DFT results

compound  symmetry  case  functional  remark  result  observed
Zr2Ta2MoC5  Imm2  (010) surface, 9.0 Å film  r2SCAN  -  work function φ 3.42 eV  -
monoclinic ZnGeF₄  C2/c, #15  -  r2SCAN+rVV10 shifted to the HSE06 gap  -  principal refractive index at 589 nm (24° from a) 1.70; refractive index for 589 nm light polarised parallel to the b-axis 1.73; refractive index at 16° from [001] at a wavelength of 589 nm 1.80  -
monoclinic NiCrB  C2/m, #12  -  r2SCAN with spin–orbit coupling  -  Ni orbital magnetic moment (spin quantization axis along b) 0.007 Bohr magnetons  -
tetragonal GeO₂  I4/m, #87  -  r2SCAN  -  bulk elastic modulus 148 GPa  GeO2 (rutile, P42/mnm): bulk modulus = 258.85 GPa (293 K, adiabatic, Hill average of single-crystal constants, ultrasonic pulse)
Ni₂In₃(0001)/As₂Te₃(001) contact  -  -  r2SCAN+rVV10 with HSE06 band edges  this method failed a lab check: a barrier's change between two metals on one substrate  n-type Schottky barrier height 0.23 eV; p-type Schottky barrier height 0.44 eV  -
ZrNI  R-3m  -  r2SCAN with spin–orbit coupling  The undoped crystal's own electrons and holes change the coefficient by 10 μV/K or more up to 10¹⁸ per cm³ at 600 K and up to 10¹⁹ at 900 K, and the second set's often at heavier doping and lower temperature too. Those values hang on the gap, and on giving electrons and holes the same relaxation time. r2SCAN usually makes a gap too narrow. HSE06 gives these bands a gap of 1.07 eV  intrinsic conductivity per unit relaxation time (σ/τ) at T = 300 K 2.3e-05 ×10¹⁸ per Ω m s; intrinsic conductivity per unit relaxation time (σ/τ) at T = 600 K 0.021 ×10¹⁸ per Ω m s; intrinsic conductivity per unit relaxation time (σ/τ) at T = 900 K 0.24 ×10¹⁸ per Ω m s  -
tetragonal ZnCu₄Pt₅  P4/mmm, #123  -  r2SCAN  -  absorptive part of the interband relative permittivity at 3 eV 13; absorptive part of the interband relative permittivity at 5 eV 5.2  -
orthorhombic La₄N₂S₃  Pnnm, #58  -  r2SCAN  -  ΔE_hull 0.0 meV per atom; energy of cohesion 6.01 eV/atom; calculated density 5.25 g/cc  -
trigonal TlKTeCl₆  P-31c, #163  -  r2SCAN+rVV10  -  main component Vzz of the EFG tensor at Te 0.52 ×10²¹ V/m²; EFG asymmetry parameter η at the Te site 0.00; main component Vzz of the EFG tensor at Cl 17.3 ×10²¹ V/m²; EFG asymmetry parameter η at the Cl site 0.15; magnitude of e²qQ/h at the Cl site 34.1 MHz; highest ν_NQR(Cl) 17.1 MHz  -
orthorhombic Ti₄La₃O₁₂  Amm2, #38  -  r2SCAN+U  -  ρλ figure of merit along the worst transport axis 54.5 ×10⁻¹⁶ Ω m²; degree of spin polarization of the current 100 %  -
monoclinic TaLaBa₂O₆  P2₁/c, #14  holes in the valence band  r2SCAN with spin–orbit coupling  -  S at carrier concentration 1e+18 cm⁻³ and T = 900 K 878 μV/K; S at carrier concentration 1e+19 cm⁻³ and T = 900 K 679 μV/K; S at carrier concentration 1e+20 cm⁻³ and T = 900 K 481 μV/K; S at carrier concentration 1e+21 cm⁻³ and T = 900 K 285 μV/K  -
tetragonal SnMgAg₂Te₄  I-42m, #121  -  r2SCAN with spin–orbit coupling  The undoped crystal's own electrons and holes change the coefficient by 10 μV/K or more up to 10¹⁹ per cm³ at 600 K and up to 10¹⁹ at 900 K, and the second set's often at heavier doping and lower temperature too. Those values, of which some even have their sign reversed, hang on the gap, and on giving electrons and holes the same relaxation time. r2SCAN usually makes a gap too narrow. HSE06 gives these bands a gap of 0.64 eV  intrinsic a-axis conductivity per unit relaxation time (σa/τ) at T = 300 K 0.0062 ×10¹⁸ per Ω m s; intrinsic a-axis conductivity per unit relaxation time (σa/τ) at T = 600 K 0.20 ×10¹⁸ per Ω m s; intrinsic a-axis conductivity per unit relaxation time (σa/τ) at T = 900 K 0.94 ×10¹⁸ per Ω m s; conductivity-to-relaxation-time ratio (undoped, c direction, 300 K) 0.0052 ×10¹⁸ per Ω m s; conductivity-to-relaxation-time ratio (undoped, c direction, 600 K) 0.16 ×10¹⁸ per Ω m s; conductivity-to-relaxation-time ratio (undoped, c direction, 900 K) 0.67 ×10¹⁸ per Ω m s  -
Hf2Ni4GaAl  P-3m1  -  r2SCAN  -  elastic shear modulus 76.6 GPa; elastic modulus 200 GPa; Poisson ratio (ν) 0.31; calculated density 10.1 g/cc; incompressibility K 171 GPa; universal elastic anisotropy index 0.07  -
bilayer with WSe₂ on top of PtTeSe  -  -  r2SCAN+rVV10  -  Eb 16.2 meV Å⁻²; interlayer distance d 3.49 Å; dipole-induced potential step at the interface -0.147 eV  -
orthorhombic Sn₄Ga₂In  Cmmm, #65  -  r2SCAN  -  elastic shear modulus 10.9 GPa; elastic modulus 30.4 GPa; Poisson ratio (ν) 0.39; calculated density 6.81 g/cc; incompressibility K 46.6 GPa; universal elastic anisotropy index 1.8  -
rhombohedral Zn₄KP₃  R-3m, #166  Sm incorporated on the Zn sublattice (SmZn), 6c (0, 0, 0.2)  r2SCAN with HSE06 band edges  -  N_unpaired (excluding 4f, q = +1) 0.00; N_unpaired (excluding 4f, q = 0) 1  -
hexagonal NiDyP  P6₃/mmc, #194  (0001) slab, Ni-terminated, with P beneath  r2SCAN  -  work function φ 5.11 eV  -
hexagonal AlCo₄La₂  P-6m2, #187  double counting: fixed, kelvin: 600  PBEsol+DMFT at 600 K with a fixed double counting  -  relative DMFT spectral weight of the magnetic ions at the poorer gap edge (taken as 0 for no gap or a gap set by a wide band) 0.00 %  -
monoclinic Mg₅CuCl₁₂  C2/m, #12  -  r2SCAN+U+rVV10  -  shortest Cu–Cl distance 2.35 Å; shortest Mg–Cl distance 2.44 Å  -
Ta₂O₅(100) on top of Rh(111)  -  -  r2SCAN+rVV10  this method missed its lab check  film's out-of-plane static permittivity 28.2  -
monoclinic Ga₂MnBr₈  C2/m, #12  -  r2SCAN+U+rVV10  -  CBM effective mass 0.53 m0  -
monoclinic ordered AgAlTe₀.₅S₁.₅  C2, #5  S monovacancy (VS), 4c (0.25, 0.29, 0.7)  HSE06  -  transition level ε(+2/0) measured from the VBM 0.91 eV; transition level ε(+2/0) measured down from the CBM 1.69 eV; transition level ε(0/−1) measured from the VBM 2.28 eV; transition level ε(0/−1) measured down from the CBM 0.32 eV  -
trigonal Sn₂AuAgLa₂  P3m1, #156  -  r2SCAN  -  La 5d partial density of states at the Fermi level per eV per La atom 0.16; La 4f partial density of states at the Fermi level per eV per La atom 0.012; Ag 4d partial density of states at the Fermi level per eV per Ag atom 0.010; Au 5d partial density of states at the Fermi level per eV per Au atom 0.016; Sn 5s partial density of states at the Fermi level per eV per Sn atom 0.001; Sn 5p partial density of states at the Fermi level per eV per Sn atom 0.034  -
cubic Hg₃Te₂Cl₂  I2₁3, #199  -  r2SCAN+rVV10  -  ω_max 188 cm^-1; frequency of the uppermost LO branch as q → 0 186 cm^-1; mean phonon frequency 91 cm^-1; Debye temperature from the first moment of the phonon density of states 175 K; largest gap in the phonon spectrum 26 cm^-1; phonon zero-point energy EZP 16.9 meV per atom  -